{"compound": "AgNi3Al4", "space_group": "P-4m2", "system": "+1.6% uniaxial strain parallel to [001]", "method": "r²SCAN", "average DOS within approximately ±0.2 eV of the Fermi level [states/eV per atom]": 0.318, "strain energy [meV/atom]": 1.679, "axial stress under uniaxial loading (tensile positive) [GPa]": 2.566}
{"compound": "Mn3Co4Si", "space_group": "P4/mmm", "method": "SOGGA", "average DOS within approximately ±0.2 eV of the Fermi level [states/eV per atom]": 0.559, "spin polarization near the Fermi level [%]": 87.77, "largest local magnetic moment (spin contribution) [Bohr magnetons]": 2.988}
{"compound": "Cu2YSi2", "space_group": "I4/mmm", "system": "pressurized to 16 GPa", "method": "AM05", "average DOS within approximately ±0.2 eV of the Fermi level [states/eV per atom]": 0.221}
{"compound": "WPtNi2Al4", "space_group": "R3m", "method": "TASK", "average DOS within approximately ±0.2 eV of the Fermi level [states/eV per atom]": 0.482}
{"compound": "Ti3WC4", "space_group": "I4/mmm", "method": "rev-vdW-DF2", "average DOS within approximately ±0.2 eV of the Fermi level [states/eV per atom]": 0.299}
{"compound": "CuPdSr2N", "space_group": "P4/mmm", "method": "MS-B86bl", "average DOS within approximately ±0.2 eV of the Fermi level [states/eV per atom]": 0.213}
{"compound": "ordered In0.25Ga0.75Sb0.75As0.25", "space_group": "P3m1", "method": "r²SCAN", "average DOS within approximately ±0.2 eV of the Fermi level [states/eV per atom]": 0.042}
{"compound": "Pt2Co4Fe2Mn", "space_group": "P3m1", "method": "rVV10", "average DOS within approximately ±0.2 eV of the Fermi level [states/eV per atom]": 1.327, "spin polarization near the Fermi level [%]": -37.82, "largest local magnetic moment (spin contribution) [Bohr magnetons]": 2.647}
{"compound": "PtLa", "space_group": "Cmcm", "method": "PBEsol", "average DOS within approximately ±0.2 eV of the Fermi level [states/eV per atom]": 0.703, "mean carrier speed at the Fermi energy [10⁵ m/s]": 5.533, "orientationally averaged unscreened plasma frequency [eV]": 5.344, "product of resistivity and electron mean free path, averaged over directions [10⁻¹⁶ Ω m²]": 11.13}
{"compound": "GaZnRu2Sc4", "space_group": "R-3m", "method": "r²SCAN", "average DOS within approximately ±0.2 eV of the Fermi level [states/eV per atom]": 0.523}
{"compound": "ZnZrMg", "space_group": "P4/nmm", "method": "r²SCAN", "average DOS within approximately ±0.2 eV of the Fermi level [states/eV per atom]": 0.520, "Hill-averaged shear modulus GH [GPa]": 45.72, "Hill-averaged Young's modulus [GPa]": 112.7, "elastic constant C11 [GPa]": 132.8, "elastic constant C12 [GPa]": 31.43, "elastic constant C13 [GPa]": 52.39}
{"compound": "TaBaO3", "space_group": "Pm-3m", "method": "mBEEF", "average DOS within approximately ±0.2 eV of the Fermi level [states/eV per atom]": 0.237}
{"compound": "Y3As2Bi", "space_group": "P-3m1", "method": "HSE06", "average DOS within approximately ±0.2 eV of the Fermi level [states/eV per atom]": 0.137, "Hill-averaged shear modulus GH [GPa]": 47.86, "Hill-averaged Young's modulus [GPa]": 117.9, "elastic constant C11 [GPa]": 131.2, "elastic constant C12 [GPa]": 36.65, "elastic constant C13 [GPa]": 49.58}
{"compound": "GaZn8Ag2", "space_group": "C2/m", "system": "(100) face, t_film = 6.7 Å", "method": "N12", "average DOS within approximately ±0.2 eV of the Fermi level [states/eV per atom]": 0.270}
{"compound": "NiCu3", "space_group": "Pm-3m", "method": "LDA", "average DOS within approximately ±0.2 eV of the Fermi level [states/eV per atom]": 0.528, "mean carrier speed at the Fermi energy [10⁵ m/s]": 4.511}
{"compound": "Rh3Mg2Ge2", "space_group": "R-3m", "system": "(10-11) face, t_film = 7.2 Å", "method": "WC", "remark": "doubtful", "average DOS within approximately ±0.2 eV of the Fermi level [states/eV per atom]": 0.612}
{"compound": "Sb3GaS4Te2", "space_group": "Cm", "system": "on the lattice of In3GaS4Te2", "method": "PBEsol", "average DOS within approximately ±0.2 eV of the Fermi level [states/eV per atom]": 0.154}
{"compound": "CrWHf4", "space_group": "P4/mmm", "method": "SCAN+rVV10", "average DOS within approximately ±0.2 eV of the Fermi level [states/eV per atom]": 1.309, "spin polarization near the Fermi level [%]": -0.33, "largest local magnetic moment (spin contribution) [Bohr magnetons]": 3.067}
{"compound": "Mn2Ga5", "space_group": "P4/mbm", "system": "(100) surface, 13.0 Å film", "method": "PBEsol", "average DOS within approximately ±0.2 eV of the Fermi level [states/eV per atom]": 0.460, "spin polarization near the Fermi level [%]": -17.91, "largest local magnetic moment (spin contribution) [Bohr magnetons]": 2.800}
{"compound": "Ga3InBa", "space_group": "I-4m2", "system": "biaxially strained by +3% in the (001) plane", "method": "HSE06", "average DOS within approximately ±0.2 eV of the Fermi level [states/eV per atom]": 0.264, "strain energy [meV/atom]": 10.85, "average in-plane normal stress (+ tensile, − compressive) [GPa]": 2.393}
{"compound": "Ni2LaMgSb2", "space_group": "P-3m1", "system": "fixed MgLaNi2As2 cell", "method": "AM05", "average DOS within approximately ±0.2 eV of the Fermi level [states/eV per atom]": 0.479}
{"compound": "In2Sr6O", "space_group": "Fm-3m", "system": "-1% uniaxial strain parallel to [111]", "method": "LDA", "average DOS within approximately ±0.2 eV of the Fermi level [states/eV per atom]": 1.236}
{"compound": "NbZr3N4", "space_group": "Pm-3m", "system": "fixed Ti3NbN4 cell", "method": "LDA", "average DOS within approximately ±0.2 eV of the Fermi level [states/eV per atom]": 0.313}
{"compound": "HgMn3S3Te", "space_group": "Pmm2", "method": "PBEsol", "remark": "not the ground state", "average DOS within approximately ±0.2 eV of the Fermi level [states/eV per atom]": 0.445, "spin polarization near the Fermi level [%]": -35.44, "largest local magnetic moment (spin contribution) [Bohr magnetons]": 4.192}
{"compound": "double perovskite WCoBa2O6", "method": "r²SCAN", "average DOS within approximately ±0.2 eV of the Fermi level [states/eV per atom]": 0.503, "spin polarization near the Fermi level [%]": -100, "Hill-averaged shear modulus GH [GPa]": 43.44, "Hill-averaged Young's modulus [GPa]": 118.5, "elastic constant C11 [GPa]": 161.5, "elastic constant C12 [GPa]": 136.7}
{"compound": "TaRh", "space_group": "P4/mmm", "system": "on the lattice of VRh", "method": "LDA", "average DOS within approximately ±0.2 eV of the Fermi level [states/eV per atom]": 0.598, "mean carrier speed at the Fermi energy [10⁵ m/s]": 7.799}
{"compound": "Y3Co2Ga", "space_group": "P4/mmm", "method": "AM05", "average DOS within approximately ±0.2 eV of the Fermi level [states/eV per atom]": 0.619, "spin polarization near the Fermi level [%]": 9.76, "largest local magnetic moment (spin contribution) [Bohr magnetons]": 0.673}
{"compound": "NiCaO2", "space_group": "P4/mmm", "system": "pressurized to 4 GPa", "method": "AM05", "average DOS within approximately ±0.2 eV of the Fermi level [states/eV per atom]": 0.660, "mean carrier speed at the Fermi energy [10⁵ m/s]": 2.478, "spin polarization near the Fermi level [%]": -54.13, "largest local magnetic moment (spin contribution) [Bohr magnetons]": 0.392}
{"compound": "CSi5", "space_group": "P3m1", "method": "PBEsol", "average DOS within approximately ±0.2 eV of the Fermi level [states/eV per atom]": 0.140}
{"compound": "VTaNb3N5", "space_group": "Cm", "method": "optB88-vdW", "remark": "doubtful: the average over energy may be far from the value at the Fermi level itself, and can even change the other way", "average DOS within approximately ±0.2 eV of the Fermi level [states/eV per atom]": 0.140}
{"compound": "MoNbN2", "space_group": "R-3m", "system": "pressurized to 9 GPa", "method": "r2SCAN+rVV10", "average DOS within approximately ±0.2 eV of the Fermi level [states/eV per atom]": 0.646, "mean carrier speed at the Fermi energy [10⁵ m/s]": 5.434}
{"compound": "Sn2Se3", "space_group": "P-3m1", "method": "HSE06", "average DOS within approximately ±0.2 eV of the Fermi level [states/eV per atom]": 0.352}